Calculated properties

beta-ytterbium borate
functional: r²SCAN
unit cell volume (hexagonal axes): 342.3 Å³
number of formula units Z: 6

Tl2HfS3 in P2_1/m, monoclinic
functional: r2SCAN+rVV10
unit cell volume: 301.0 Å³
number of formula units Z: 2

LaZn2PN4 in I-42m, tetragonal
functional: r²SCAN
unit cell volume (Z = 2): 190.9 Å³

WSn2 in P6_422, hexagonal
functional: SevenNet-0 (machine-learned potential)
unit cell volume: 180.0 Å³
number of atoms in the cell: 9

In2TeSe in R3m
functional: PBEsol+D3
unit cell volume (hexagonal axes): 378.8 Å³
number of formula units Z: 3
volume per atom: 31.57 Å³

SrGeF6 in P312
functional: r²SCAN
unit cell volume (Z = 1): 122.3 Å³

ordered Hf0.75Zr0.25O2 in I-42m, tetragonal
functional: GGA-PBE
unit cell volume (24 atoms): 271.3 Å³

Hg2ZnO3 in Cmc21
functional: r²SCAN
unit cell volume: 368.9 Å³
number of atoms in the cell: 24

V4GaPb in P4/mmm
functional: PET-MAD-S 1.6 (machine-learned potential)
unit cell volume (Z = 1): 91.37 Å³

KMgZnBr5 in C2/c
functional: r2SCAN+rVV10
unit cell volume (32 atoms): 946.2 Å³
volume per atom: 29.57 Å³

Tl2ScGaI6 in R3, rhombohedral
functional: r2SCAN+rVV10
unit cell volume (hexagonal axes, 30 atoms): 1198 Å³

WOS2 in Pmn2_1, orthorhombic
functional: r2SCAN+D4
unit cell volume (8 atoms): 135.8 Å³
volume per atom: 16.98 Å³

IrSi2 in Fm-3m, cubic
functional: vdW-DF2
unit cell volume: 202.5 Å³
number of atoms in the cell: 12

lacunar spinel GaV4Se8 in F-43m, cubic
functional: RPBE
unit cell volume (Z = 4): 1114 Å³
volume per atom: 21.43 Å³

BeCdGe2As4 in I-42m
functional: r2SCAN0
unit cell volume (Z = 2): 349.4 Å³

Y2ZnGeO6 in P-1, triclinic
functional: r²SCAN
unit cell volume (Z = 8): 984.8 Å³

rhombohedral Dy2Zn17
functional: r²SCAN
unit cell volume (hexagonal axes, Z = 3): 876.7 Å³

ZrRuSb in P31m, trigonal
functional: AM05
unit cell volume: 166.9 Å³
number of atoms in the cell: 9
volume per atom: 18.55 Å³

InAlSi2Se4S2 in C2
functional: r2SCAN+rVV10
unit cell volume: 458.2 Å³
number of atoms in the cell: 20

L10 VRh
functional: rMS-RPBEl
unit cell volume (2 atoms): 26.93 Å³
volume per atom: 13.47 Å³

Be32OSe31 in P-43m, cubic
functional: r²SCAN
unit cell volume (Z = 1): 1078 Å³

ZnPt2Si2 in C2/m, monoclinic
functional: GGA-PBEsol
unit cell volume: 158.8 Å³
number of atoms in the cell: 10
volume per atom: 15.88 Å³

K2CdCl4 in I4/mmm, tetragonal
functional: r²SCAN
unit cell volume (14 atoms): 420.8 Å³

SrGdFe4C4 in P4/mmm, tetragonal
functional: r²SCAN
unit cell volume (10 atoms): 121.3 Å³

OsTc3N2 in P6_3/mmc, hexagonal
functional: r²SCAN
unit cell volume: 132.8 Å³
number of formula units Z: 2
volume per atom: 11.07 Å³

Bi2FeAlO6 in R3, rhombohedral
functional: PET-OMat-S (machine-learned potential)
unit cell volume (hexagonal axes, Z = 3): 364.4 Å³
volume per atom: 12.15 Å³

orthorhombic lanthanum tantalate
functional: HSE
unit cell volume (Z = 4): 328.6 Å³

monoclinic germanium arsenide
functional: r2SCAN+D3(BJ)
unit cell volume (24 atoms): 559.9 Å³

Cu3SbS4 in P-43m
functional: r²SCAN
unit cell volume: 155.0 Å³
number of formula units Z: 1

Ti5Rh8Ga3 in Cm, monoclinic
functional: r²SCAN
unit cell volume (Z = 2): 455.4 Å³

Ba2P7Cl in P21/m
functional: r2SCAN+rVV10
unit cell volume: 504.6 Å³
number of atoms in the cell: 20

NbNiCuAl in F-43m, cubic
functional: SevenNet-0 (machine-learned potential)
unit cell volume: 222.6 Å³
number of formula units Z: 4